DFT results

| crystal | space group | case | method | result | measured |
|---|---|---|---|---|---|
| Au3SbS3 | P21/c | - | r2SCAN+rVV10 | formation energy per atom -0.11 eV per atom | - |
| ordered SnTe0.5Se0.5(0001) surface | R3m | Sn-terminated, with Se beneath and, on the other side, Te-terminated, with Sn beneath | r2SCAN+rVV10 | mean surface energy γ 0.32 J m⁻²; average isotropic surface stress (positive = tensile) 1.0 N/m | - |
| Y3GaSi | Cmmm | - | r²SCAN | hyperbolic window width 0.00 eV; interband ε2 averaged over 800–2500 nm 33 | - |
| Tl2Sn2S5 | C2/c | - | r2SCAN+rVV10 | calculated electronic band gap 1.63 eV | band gap = 1.17 eV |